CsPdPb in P21/m was studied in GGA-PBEsol, where its unit cell volume equals 206.4 Å³, its number of formula units Z equals 2 and its volume per atom equals 34.40 Å³.
TaTiSi2 in Cmmm was studied in GGA-PBEsol, where its unit cell volume (Z = 2) equals 119.2 Å³.
Within r²SCAN, orthorhombic CrMoW in Amm2, no. 38 is found to have a unit cell volume of 173.4 Å³ and a number of atoms in the cell of 12.
Within r2SCAN+U, Co2Al3F15 in P2 is found to have a unit cell volume of 249.6 Å³ and a number of formula units Z of 1.
Within MACE-MPA-0 (machine-learned potential), zinc-blende BiIn is found to have a unit cell volume of 313.6 Å³ and a number of formula units Z of 4.
rhombohedral Al2V6NbTa3 in R3m, no. 160 was studied in PET-OMat-S (machine-learned potential), where its unit cell volume (hexagonal axes) equals 550.7 Å³ and its number of atoms in the cell equals 36.
orthorhombic WNbTaC3 in Imm2, no. 44 was studied in PET-MAD-S 1.6 (machine-learned potential), where its unit cell volume (Z = 2) equals 131.2 Å³.
Within PET-MAD-S 1.6 (machine-learned potential), Cd4HgS4Te in I-4m2 is found to have a unit cell volume of 545.8 Å³ and a number of atoms in the cell of 20.